{"compound": "GeTe2", "space_group": "I-42d", "method": "AMSET without the carriers' screening of phonons (r²SCAN's bands fitted to HSE06's, with spin-orbit coupling)", "Seebeck coefficient with 10¹⁹ holes per cm³ at 900 K by AMSET [μV/K]": 370, "rate at which polar phonons scatter holes in the pure crystal at 900 K [per ps]": 150.7, "share of polar phonons in the pure crystal's scattering of holes at 900 K [%]": 86}